r²SCAN+rVV10 run on rock-salt CdO(100)/β-TeO₃(10-11) interface finished: work of separation = 1.35 J/m², shortest distance across = 1.93 Å, interface dipole = -3.24 eV
r²SCAN+rVV10 run on C₉H₉ClN₂O₂ (P-1, no. 2) finished: mean Bader basin volume (C) = 8.6 Å³, mean Bader basin volume (H) = 5.8 Å³, mean Bader basin volume (O) = 17.5 Å³, mean Bader basin volume (N) = 12.8 Å³, mean Bader basin volume (Cl) = 27.5 Å³